| Compound | Space group | Method | Interband contribution to ε_2 at 0.5 eV | Interband contribution to ε_2 at 0.75 eV | Interband contribution to ε_2 at 1 eV | Interband contribution to ε_2 at 1.25 eV | Interband contribution to ε_2 at 1.5 eV | Interband contribution to ε_2 at 2 eV |
|---|---|---|---|---|---|---|---|---|
| tetragonal CaIn2Rh2 | No. 127 | r²SCAN | 31 | 26 | 23 | 19 | 17 | 14 |